Holes in SrCd2Sb2 (space group P-3m1) was studied in HSE06 + spin-orbit coupling, where its (S²σ/τ)_max at T = 300 K equals 4.6 ×10¹⁰ W/(m K² s), its (S²σ/τ)_max at T = 600 K equals 12 ×10¹⁰ W/(m K² s) and its (S²σ/τ)_max at T = 900 K equals 22 ×10¹⁰ W/(m K² s).
Conduction-band electrons in rhombohedral TlErSe<sub>2</sub> (space group R-3m, No. 166) was studied in r2SCAN + spin-orbit coupling, where its (S²σ/τ)_max at T = 300 K equals 17 ×10¹⁰ W/(m K² s), its (S²σ/τ)_max at T = 600 K equals 51 ×10¹⁰ W/(m K² s) and its (S²σ/τ)_max at T = 900 K equals 86 ×10¹⁰ W/(m K² s).
Within r2SCAN + spin-orbit coupling, holes in Sr2Mg2As3 (space group C2/m) (remark: The undoped crystal's own electrons and holes change the coefficient by 10 μV/K or more up to 10¹⁸ per cm³ at 600 K and up to 10¹⁹ at 900 K, and the second set's often at heavier doping and lower temperature too. Those values hang on the gap, and on giving electrons and holes the same relaxation time. r2SCAN usually makes a gap too narrow. HSE06 gives these bands a gap of 1.00 eV) is found to have a (S²σ/τ)_max at T = 300 K of 7.0 ×10¹⁰ W/(m K² s), a (S²σ/τ)_max at T = 600 K of 14 ×10¹⁰ W/(m K² s) and a (S²σ/τ)_max at T = 900 K of 18 ×10¹⁰ W/(m K² s).
Within HSE06 + spin-orbit coupling, p-type transport in X2-lutetium monosilicate is found to have a (S²σ/τ)_max at T = 300 K of 15 ×10¹⁰ W/(m K² s) and a (S²σ/τ)_max at T = 600 K of 17 ×10¹⁰ W/(m K² s).
Conduction-band electrons in orthorhombic SiSeS (space group Ima2, No. 46) was studied in HSE06 + spin-orbit coupling, where its (S²σ/τ)_max at T = 300 K equals 5.4 ×10¹⁰ W/(m K² s), its (S²σ/τ)_max at T = 600 K equals 14 ×10¹⁰ W/(m K² s) and its (S²σ/τ)_max at T = 900 K equals 26 ×10¹⁰ W/(m K² s).
Conduction-band electrons in orthorhombic BaY<sub>2</sub>O<sub>4</sub> (barium yttrium oxide) (space group Cmcm, No. 63) was studied in HSE06 + spin-orbit coupling, where its (S²σ/τ)_max at T = 300 K equals 3.7 ×10¹⁰ W/(m K² s), its (S²σ/τ)_max at T = 600 K equals 10 ×10¹⁰ W/(m K² s) and its (S²σ/τ)_max at T = 900 K equals 18 ×10¹⁰ W/(m K² s).
Within HSE06 + spin-orbit coupling, electrons in Cu2CdGeTe2S2 (space group Fmm2) is found to have a (S²σ/τ)_max at T = 300 K of 3.5 ×10¹⁰ W/(m K² s), a (S²σ/τ)_max at T = 600 K of 9.6 ×10¹⁰ W/(m K² s) and a (S²σ/τ)_max at T = 900 K of 18 ×10¹⁰ W/(m K² s).
Within r2SCAN + spin-orbit coupling, electrons in PtSnS4 (space group P2/m) (remark: The undoped crystal's own electrons and holes change the coefficient by 10 μV/K or more up to 10¹⁸ per cm³ at 900 K, and the second set's often at heavier doping and lower temperature too. Those values hang on the gap, and on giving electrons and holes the same relaxation time. r2SCAN usually makes a gap too narrow. HSE06 gives these bands a gap of 1.82 eV) is found to have a (S²σ/τ)_max at T = 300 K subject to abs(S) ≥ 100 μV/K of 18 ×10¹⁰ W/(m K² s).
Within r2SCAN + spin-orbit coupling, electrons in HfZrS6 (space group Pm) is found to have a (S²σ/τ)_max at T = 600 K subject to abs(S) ≥ 100 μV/K of 17 ×10¹⁰ W/(m K² s).
Within r2SCAN + spin-orbit coupling, conduction-band electrons in monoclinic Cu<sub>2</sub>MgSiSe<sub>3</sub>S (space group Cm, No. 8) is found to have a (S²σ/τ)_max at T = 300 K subject to abs(S) ≥ 100 μV/K of 1.7 ×10¹⁰ W/(m K² s) and a (S²σ/τ)_max at T = 600 K subject to abs(S) ≥ 100 μV/K of 4.7 ×10¹⁰ W/(m K² s).
Within r2SCAN + spin-orbit coupling, p-type transport in rhombohedral SrCa<sub>8</sub>Sb<sub>6</sub> (space group R-3, No. 148) is found to have a (S²σ/τ)_max at T = 300 K of 4.1 ×10¹⁰ W/(m K² s), a (S²σ/τ)_max at T = 600 K of 10 ×10¹⁰ W/(m K² s) and a (S²σ/τ)_max at T = 900 K of 16 ×10¹⁰ W/(m K² s).
Within r2SCAN + spin-orbit coupling, conduction-band electrons in tetragonal AgAlGeSe<sub>4</sub> (space group I-4, No. 82) is found to have a (S²σ/τ)_max at T = 300 K subject to abs(S) ≥ 100 μV/K of 4.7 ×10¹⁰ W/(m K² s) and a (S²σ/τ)_max at T = 600 K subject to abs(S) ≥ 100 μV/K of 21 ×10¹⁰ W/(m K² s).
Conduction-band electrons in rhombohedral gallium(III) fluoride was studied in r2SCAN + spin-orbit coupling, where its (S²σ/τ)_max at T = 300 K equals 3.0 ×10¹⁰ W/(m K² s), its (S²σ/τ)_max at T = 600 K equals 8.3 ×10¹⁰ W/(m K² s) and its (S²σ/τ)_max at T = 900 K equals 15 ×10¹⁰ W/(m K² s).
Electrons in Cs2LiY(BH4)6 (space group Fm-3) was studied in r2SCAN + spin-orbit coupling, where its (S²σ/τ)_max at T = 300 K equals 25 ×10¹⁰ W/(m K² s), its (S²σ/τ)_max at T = 600 K equals 40 ×10¹⁰ W/(m K² s) and its (S²σ/τ)_max at T = 900 K equals 45 ×10¹⁰ W/(m K² s).
Within r2SCAN + spin-orbit coupling, conduction-band electrons in monoclinic rubidium tantalate (remark: The electrons are so heavy that they may hop rather than move in bands, which the calculation assumes) is found to have a (S²σ/τ)_max at T = 300 K of 4.5 ×10¹⁰ W/(m K² s), a (S²σ/τ)_max at T = 600 K of 3.8 ×10¹⁰ W/(m K² s) and a (S²σ/τ)_max at T = 900 K of 2.9 ×10¹⁰ W/(m K² s).
Conduction-band electrons in monoclinic AgVOF<sub>4</sub> (space group P2<sub>1</sub>/c, No. 14) was studied in r2SCAN + spin-orbit coupling (remark: The undoped crystal's own electrons and holes change the coefficient by 10 μV/K or more up to 10¹⁸ per cm³ at 900 K, and the second set's often at heavier doping and lower temperature too. Those values hang on the gap, and on giving electrons and holes the same relaxation time. r2SCAN usually makes a gap too narrow. HSE06 gives these bands a gap of 3.22 eV; The electrons are so heavy that they may hop rather than move in bands, which the calculation assumes), where its (S²σ/τ)_max at T = 300 K equals 2.7 ×10¹⁰ W/(m K² s), its (S²σ/τ)_max at T = 600 K equals 1.7 ×10¹⁰ W/(m K² s) and its (S²σ/τ)_max at T = 900 K equals 1.2 ×10¹⁰ W/(m K² s).
Within HSE06 + spin-orbit coupling, conduction-band electrons in tetragonal strontium magnesium molybdenum oxide is found to have a (S²σ/τ)_max at T = 300 K of 20 ×10¹⁰ W/(m K² s), a (S²σ/τ)_max at T = 600 K of 48 ×10¹⁰ W/(m K² s) and a (S²σ/τ)_max at T = 900 K of 62 ×10¹⁰ W/(m K² s).
Within HSE06 + spin-orbit coupling, holes in SrSnTa2O7 (space group I-4m2) is found to have a (S²σ/τ)_max at T = 300 K of 5.6 ×10¹⁰ W/(m K² s), a (S²σ/τ)_max at T = 600 K of 11 ×10¹⁰ W/(m K² s) and a (S²σ/τ)_max at T = 900 K of 16 ×10¹⁰ W/(m K² s).
P-type transport in cubic ordered MgSe<sub>0.75</sub>S<sub>0.25</sub> (space group Pm-3m, No. 221) was studied in r2SCAN + spin-orbit coupling, where its (S²σ/τ)_max at T = 300 K equals 12 ×10¹⁰ W/(m K² s), its (S²σ/τ)_max at T = 600 K equals 42 ×10¹⁰ W/(m K² s) and its (S²σ/τ)_max at T = 900 K equals 79 ×10¹⁰ W/(m K² s).
Within r2SCAN + spin-orbit coupling, electrons in Ba3TiS5 (space group I4/mcm) is found to have a (S²σ/τ)_max at T = 300 K of 10 ×10¹⁰ W/(m K² s), a (S²σ/τ)_max at T = 600 K of 14 ×10¹⁰ W/(m K² s) and a (S²σ/τ)_max at T = 900 K of 14 ×10¹⁰ W/(m K² s).
Within HSE06 + spin-orbit coupling, p-type transport in alpha-niobium oxide phosphate is found to have a (S²σ/τ)_max at T = 300 K of 28 ×10¹⁰ W/(m K² s), a (S²σ/τ)_max at T = 600 K of 48 ×10¹⁰ W/(m K² s) and a (S²σ/τ)_max at T = 900 K of 58 ×10¹⁰ W/(m K² s).
Within r2SCAN + spin-orbit coupling, conduction-band electrons in monoclinic ordered MgGeAs<sub>1.5</sub>P<sub>0.5</sub> (space group C2, No. 5) is found to have a (S²σ/τ)_max at T = 300 K of 24 ×10¹⁰ W/(m K² s), a (S²σ/τ)_max at T = 600 K of 67 ×10¹⁰ W/(m K² s) and a (S²σ/τ)_max at T = 900 K of 98 ×10¹⁰ W/(m K² s).
Within HSE06 + spin-orbit coupling, p-type transport in triclinic Ba<sub>2</sub>PN<sub>3</sub> (space group P-1, No. 2) is found to have a (S²σ/τ)_max at T = 300 K of 14 ×10¹⁰ W/(m K² s), a (S²σ/τ)_max at T = 600 K of 22 ×10¹⁰ W/(m K² s) and a (S²σ/τ)_max at T = 900 K of 23 ×10¹⁰ W/(m K² s).
Holes in orthorhombic LaScO3 (space group Pnma) was studied in HSE06 + spin-orbit coupling, where its (S²σ/τ)_max at T = 300 K equals 15 ×10¹⁰ W/(m K² s) and its (S²σ/τ)_max at T = 900 K equals 27 ×10¹⁰ W/(m K² s).